Computed values

r2SCAN meta-GGA predicts that SrScPt2Ga (I-4m2) has a 3d-projected electron count per Sc site in the occupied bands of 1.8, a band center ε_3d − E_F of occupied Sc states of -2.75 eV, a 5d-projected electron count per Pt site in the occupied bands of 9.1, a band center ε_5d − E_F of occupied Pt states of -3.60 eV, a 4s-projected electron count per Ga site in the occupied bands of 1.4 and a band center ε_4s − E_F of occupied Ga states of -6.66 eV.
r2SCAN meta-GGA gives ScTiAl6 (P-6m2) a reflectance at 450 nm of 57 %, a reflectance at 550 nm of 57 %, a reflectance at 633 nm of 57 % and a reflectance at 650 nm of 56 %.
r2SCAN+rVV10 gives C7H7ClN2 (Cc) a slope of E_g versus pressure of -62.6 meV/GPa, a calculated band gap volume deformation potential of 1.01 eV, a calculated derivative of the smallest direct gap with respect to ln V of 0.46 eV and a bulk modulus −V(∂P/∂V) of 16.1 GPa.
r2SCAN + spin-orbit coupling predicts that Ir6Sn5B2 (P-62m) (remark: The undoped crystal's own electrons and holes change the coefficient by 10 μV/K or more up to 10²¹ per cm³ at 300 K, up to 10²¹ at 600 K and up to 10²¹ at 900 K, and the second set's often at heavier doping and lower temperature too. Those values, of which some even have their sign reversed, hang on the overlap, and on giving electrons and holes the same relaxation time. r2SCAN can close a real gap. HSE06 gives these bands no gap) has an undoped a-axis Seebeck coefficient at 300 K of -5 μV/K, an undoped a-axis Seebeck coefficient at 600 K of -1 μV/K, an undoped a-axis Seebeck coefficient at 900 K of 2 μV/K, an intrinsic S_cc(300 K) of -4 μV/K, an intrinsic S_cc(600 K) of 3 μV/K and an intrinsic S_cc(900 K) of 11 μV/K.
PBEsol+DMFT gives Se substituting for C (next to 6 Cr) in TaCrGaC (P-3m1) (1 in 8) a largest long-lived d-shell local moment in the paramagnetic state of 0.695 μ_B and a maximum instantaneous local moment of a d shell of 2.082 μ_B.
HSE06 hybrid DFT predicts that PtTi8Ge16O47 (P1) has a formation energy per atom of -2.12 eV/atom.
r2SCAN meta-GGA gives Y6SbP2S3 (C2/m) an Y 4d partial density of states at the Fermi level per eV per Y atom of 0.50, a Sb 5s partial density of states at the Fermi level per eV per Sb atom of 0.004, a Sb 5p partial density of states at the Fermi level per eV per Sb atom of 0.12, a P 3p partial density of states at the Fermi level per eV per P atom of 0.056 and a S 3p partial density of states at the Fermi level per eV per S atom of 0.063.
HSE06 hybrid DFT predicts that ordered Ge0.5Si0.5 (R-3m) has a calculated energy gap of 1.00 eV. Measurements on Ge0.5Si0.5 (alloy, amorphous) find an optical gap of 1.43 eV (film, hydrogenated a-Si,Ge:H, about 50 at.% Ge, magnetron sputtered, Tauc plot).
r2SCAN meta-GGA predicts that Ti3WIr2 (Cmmm) has an elastic modulus c11 of 363 GPa, an elastic modulus c12 of 172 GPa, an elastic modulus c13 of 173 GPa, an elastic modulus c22 of 374 GPa, an elastic modulus c23 of 167 GPa and an elastic modulus c33 of 344 GPa.
r2SCAN+U gives TmMnO3 (P63cm) (remark: 4f levels left out) a spontaneous polarization of 8.2 μC/cm² and an upper bound on the polarization switching barrier of 30.8 meV per atom. Measurements on TmMnO3 (perovskite, Pnma) find a spontaneous polarisation of 0.15 μC/cm² (approximate, E-type antiferromagnetic phase).
r2SCAN meta-GGA predicts that amorphous Zr68Si32 (remark: a learned potential made the glass) has a constant-volume specific heat (harmonic approximation, 100 K) of 0.203 J/g·K, a constant-volume specific heat (harmonic approximation, 150 K) of 0.264 J/g·K, a constant-volume specific heat (harmonic approximation, 200 K) of 0.295 J/g·K, a constant-volume specific heat (harmonic approximation, 250 K) of 0.313 J/g·K, a constant-volume specific heat (harmonic approximation, 300 K) of 0.324 J/g·K and a constant-volume specific heat (harmonic approximation, 400 K) of 0.335 J/g·K.
r2SCAN + spin-orbit coupling gives electrons in the conduction band of wurtzite AlAs a maximum power factor divided by relaxation time at 300 K of 41 ×10¹⁰ W/(m K² s), a maximum power factor divided by relaxation time at 600 K of 100 ×10¹⁰ W/(m K² s) and a maximum power factor divided by relaxation time at 900 K of 170 ×10¹⁰ W/(m K² s).
r2SCAN+rVV10 gives the SrS(100)/NaBr(100) interface an ideal work of separation (W_sep) of 0.702 J/m², a d_min (film–substrate) of 2.89 Å and an interfacial dipole energy of -0.356 eV.
r2SCAN meta-GGA gives FeB-type LaCu a modulus of rigidity of 13 GPa and an E-modulus of 36 GPa.
r2SCAN+rVV10 shifted to the HSE06 gap gives MnSeS (R3m) a calculated absorption onset relative to the band gap of 0.49 eV, a photon energy hν at the 10 per micron onset of direct absorption of 1.11 eV, a direct-transition absorption coefficient α(589 nm) of 36 per μm and an ideal solar conversion efficiency of a 0.5 micron thick PV cell without phonon-assisted absorption of 7.1 %.
r2SCAN meta-GGA gives ScNiPtGa (P-6m2) an average Bader volume per Sc atom of 10.5 Å³, an average Bader volume per Ni atom of 15.2 Å³, an average Bader volume per Pt atom of 22.9 Å³ and an average Bader volume per Ga atom of 14.3 Å³.
r2SCAN meta-GGA predicts that Ti4Co5In (P4/mmm) (remark: metallic, and in good metals electrons carry most of the heat) has a Pugh's ratio B/G of 1.70, a longitudinal speed of sound of 6.12 km/s, a transverse speed of sound of 3.51 km/s, a mean sound speed of 3.90 km/s, a Debye temperature θ_D of 485 K and a κ_ph,min of 1.3 W m⁻¹ K⁻¹.
r2SCAN meta-GGA gives MgPtGe (Pnma) an ε_2 at 0.5 eV excluding the intraband (Drude) term of 56, an ε_2 at 0.75 eV excluding the intraband (Drude) term of 55, an ε_2 at 1 eV excluding the intraband (Drude) term of 37, an ε_2 at 1.25 eV excluding the intraband (Drude) term of 30, an ε_2 at 1.5 eV excluding the intraband (Drude) term of 24 and an ε_2 at 2 eV excluding the intraband (Drude) term of 12.
DFT (PBEsol) gives the (110) face of GdHg (Pm-3m) (10.4 Å film) a surface energy γ of 0.94 J/m².
r2SCAN+rVV10 predicts that 36.7Al2O3–56.1SiO2–7.2K2O glass (mol%) (remark: a learned potential made the glass) has a mass per unit volume of 2.523 g/cc, an E-modulus of 80.435 GPa, an average cation coordination of 4.443, a bond length averaged over all bonds of 1.922 Å and a ΔE_f of -3.044 eV/atom.
LAK gives Hf4AsGeN2 (P-6m2) (on the lattice of Hf4AuGeN2) an average DOS within approximately ±0.2 eV of the Fermi level of 0.333 states/eV per atom.
r2SCAN + spin-orbit coupling predicts that AgCu2NbSe4 (P-42m) has a valence-band spin splitting of 0.00 meV, a conduction band spin-splitting energy of 0.00 meV and a conduction-band spin-splitting constant α of 0.08 eV Å.
PET-OMat-S (machine-learned potential) predicts that AuIn3As2Te2 (P-4m2) (+2.25% shear strain between [110] and [001]) (remark: without LO-TO splitting) has a highest phonon wavenumber at q = 0 (without LO–TO splitting) of 197 cm⁻¹.
r2SCAN meta-GGA predicts that the (10-10) face of PdCu5Zn6 (P-3m1) has a surface energy γ of 1.43 J/m².
r2SCAN meta-GGA predicts that Nb3AsTe3 (P63/m) has a modulus of rigidity of 48 GPa and an E-modulus of 117 GPa.
r2SCAN+rVV10 predicts that the Hf3Al3C5(0001)/WC(10-10) interface, coincidence cell 3 has an ideal work of separation (W_sep) of 3.99 J/m², a d_min (film–substrate) of 1.99 Å and a junction contact potential of -2.59 eV.
r2SCAN+D3(BJ) gives C28H14O6 (P21/c) an average electron effective mass of 2.67 m₀.
DFT (PBEsol) predicts that SnS2 (Pna21) has an average high-frequency dielectric constant of 6.105 and a long-wavelength index of refraction (isotropic average) of 2.471. Experimentally, SnS2 (CdI2 type, P-3m1) has a refractive index of 2.72 (single crystal, at 2100 nm, in the basal plane, 300 K, reflectivity). Experimentally, SnS2 (P-3m1) has an electronic permittivity of 7.6 (in the basal plane, infrared reflectivity).
DFT-LDA gives the point defect Sn_{Si} (site 1 of 3) in breyite (CaSiO3) (P-1) (1 in 6) (remark: doubtful: it includes the strain energy of another functional's geometry) a substitutional energy of 5.30 eV.
r2SCAN meta-GGA predicts that Fe7Co (P2/m) has a ħω_p of 6.22 eV, a v_F,rms of 5.24 ×10⁵ m/s, a figure of merit ρ_0λ of 8.84 ×10⁻¹⁶ Ω m², a minimum unscreened plasma frequency of 6.16 eV, a largest principal value of ω_p of 6.32 eV and a ρλ product along the best axis of 8.33 ×10⁻¹⁶ Ω m².
r2SCAN + spin-orbit coupling predicts that valence-band holes in BiTeCl (P63mc) (remark: The undoped crystal's own electrons and holes change the coefficient by 10 μV/K or more up to 10¹⁸ per cm³ at 600 K and up to 10¹⁹ at 900 K, and the second set's often at heavier doping and lower temperature too. Those values, of which some even have their sign reversed, hang on the gap, and on giving electrons and holes the same relaxation time. r2SCAN usually makes a gap too narrow. HSE06 gives these bands a gap of 0.78 eV) has a Seebeck coefficient α for a doping density of 1e+18/cm³ at 900 K of -3 μV/K, a Seebeck coefficient α for a doping density of 1e+19/cm³ at 900 K of 357 μV/K, a Seebeck coefficient α for a doping density of 1e+20/cm³ at 900 K of 207 μV/K and a Seebeck coefficient α for a doping density of 1e+21/cm³ at 900 K of 104 μV/K.
r2SCAN meta-GGA predicts that Hf6RhZn5 (Immm) has a N(E_F) with SOC of 0.47 per eV per atom and an atomization energy per atom with SOC of 4.38 eV/atom.